Calculated properties

r2SCAN run on AuSn [I4/mmm] finished: ε2^inter(0.5 eV) = 151, ε2^inter(0.75 eV) = 59, ε2^inter(1 eV) = 38, ε2^inter(1.25 eV) = 28, ε2^inter(1.5 eV) = 26, ε2^inter(2 eV) = 19
r2SCAN run on CaY2Rh3 [P4/mmm] finished: ε2^inter(0.5 eV) = 40, ε2^inter(0.75 eV) = 35, ε2^inter(1 eV) = 33, ε2^inter(1.25 eV) = 19, ε2^inter(1.5 eV) = 13, ε2^inter(2 eV) = 8.6
r2SCAN run on Ti5In2Si2 [Cmce] finished: ε2^inter(0.5 eV) = 62, ε2^inter(0.75 eV) = 43, ε2^inter(1 eV) = 31, ε2^inter(1.25 eV) = 25, ε2^inter(1.5 eV) = 24, ε2^inter(2 eV) = 19
r2SCAN run on Pd3Au4Bi [Immm] finished: ε2^inter(0.5 eV) = 68, ε2^inter(0.75 eV) = 55, ε2^inter(1 eV) = 34, ε2^inter(1.25 eV) = 27, ε2^inter(1.5 eV) = 23, ε2^inter(2 eV) = 15
r2SCAN run on CoAl12 [Im-3] finished: ε2^inter(3 eV) = 19, ε2^inter(5 eV) = 3.5
r²SCAN+rVV10 run on SrSn2Bi2 [P2_1/m] finished: ε2^inter(0.5 eV) = 61, ε2^inter(0.75 eV) = 61, ε2^inter(1 eV) = 55, ε2^inter(1.25 eV) = 48, ε2^inter(1.5 eV) = 42, ε2^inter(2 eV) = 26
r2SCAN run on Ca3Rh2 [R-3] finished: ε2^inter(0.5 eV) = 47, ε2^inter(0.75 eV) = 32, ε2^inter(1 eV) = 31, ε2^inter(1.25 eV) = 24, ε2^inter(1.5 eV) = 20, ε2^inter(2 eV) = 13
r2SCAN run on Sr2RhIr3Sn4 [P-4m2] finished: ε2^inter(0.5 eV) = 73, ε2^inter(0.75 eV) = 53, ε2^inter(1 eV) = 38, ε2^inter(1.25 eV) = 31, ε2^inter(1.5 eV) = 23, ε2^inter(2 eV) = 13
r2SCAN run on ScHf3Al8 [P3m1] finished: ε2^inter(0.5 eV) = 55, ε2^inter(0.75 eV) = 50, ε2^inter(1 eV) = 45, ε2^inter(1.25 eV) = 41, ε2^inter(1.5 eV) = 31, ε2^inter(2 eV) = 26
r2SCAN run on Ag4AsSe5 [I4] finished: ε2^inter(3 eV) = 12, ε2^inter(5 eV) = 7.3
r²SCAN+rVV10 run on In3SnBi [C2/m] finished: ε2^inter(3 eV) = 5.7, ε2^inter(5 eV) = 3.2
r2SCAN run on Ti3NbN [Pm-3m] finished: ε2^inter(3 eV) = 19, ε2^inter(5 eV) = 7.3